Simulation summary

Within DFT-r2SCAN, intermetallic MgCoRh2 in Fm-3m is found to have a magnetic moment per atom of 0.95 μB per atom.
intermetallic Li2RuRh3Ga2 in Pn-3m was studied in DFT-r2SCAN, where its magnetic moment per atom equals 0.17 μB per atom.
Within DFT-r2SCAN, NaNbN2 in R-3m is found to have a magnetic moment per atom of 0.00 μB per atom.
MgPb2As2 in R-3m was studied in r2SCAN+rVV10, where its magnetic moment per atom equals 0.00 μB per atom.
Within DFT-r2SCAN, Li5S2Br in P3m1 is found to have a magnetic moment per atom of 0.00 μB per atom.
Bi1 F1 O2 Pb1 in P4/nmm was studied in r2SCAN+rVV10, where its magnetic moment per atom equals 0.00 μB per atom.
Within r2SCAN+U, mercury manganese oxide (HgMn3O6) in P2/m is found to have a magnetic moment per atom of 0.93 μB per atom.
I1 Nb1 Se1 in R3m was studied in r2SCAN+D4 (remark: the magnetic order is undecided), where its magnetic moment per atom equals 0.17 μB per atom.
intermetallic Y2Pd2Pb in P4/mbm was studied in DFT-PBE, where its magnetic moment per atom equals 0.00 μB per atom.
Within DFT-r2SCAN, Cs3 F7 Ge1 in P4/mbm is found to have a magnetic moment per atom of 0.00 μB per atom.
Within r2SCAN+U, rubidium manganese vanadium oxide (RbMnVO4) in P6_3 is found to have a magnetic moment per atom of 0.00 μB per atom.
Within DFT-r2SCAN, Zr5Si3B in P63/mcm is found to have a magnetic moment per atom of 0.00 μB per atom.
Within DFT-PBE, As1 Fe1 O4 in P3_121 is found to have a magnetic moment per atom of 0.00 μB per atom.
intermetallic IrAu3Zn5 in I4mm was studied in DFT-r2SCAN, where its magnetic moment per atom equals 0.00 μB per atom.
Within DFT-r2SCAN, As1 Mn2 Na1 Se1 in P4mm is found to have a magnetic moment per atom of 0.00 μB per atom.
Within r2SCAN+rVV10, Al4 As2 O9 in Pbam is found to have a magnetic moment per atom of 0.00 μB per atom.
Cl1 Cs1 Sr1 Te1 in P4/nmm was studied in r2SCAN+rVV10, where its magnetic moment per atom equals 0.00 μB per atom.
O6 Rb2 Sb1 Ta1 in Fm-3m was studied in DFT-r2SCAN, where its magnetic moment per atom equals 0.00 μB per atom.
lithium nickel rhodium oxide (Li2Ni3RhO6) in C2/m was studied in r2SCAN+U, where its magnetic moment per atom equals 0.00 μB per atom.
Within DFT-r2SCAN, cerium nickel aluminum germanide (CeNiAl4Ge2) in R-3m is found to have a magnetic moment per atom of 0.01 μB per atom.
KSbS2 in C2/c was studied in r2SCAN+rVV10, where its magnetic moment per atom equals 0.00 μB per atom.
Within DFT-r2SCAN, copper iron sulfide (CuFe3S5) in P2_1 is found to have a magnetic moment per atom of 0.00 μB per atom.
magnesium oxide (Mg3O) in P6_3/mmc was studied in DFT-PBE, where its magnetic moment per atom equals 0.00 μB per atom.
Within DFT-r2SCAN, In3 Si1 Te2 in P-3m1 is found to have a magnetic moment per atom of 0.00 μB per atom.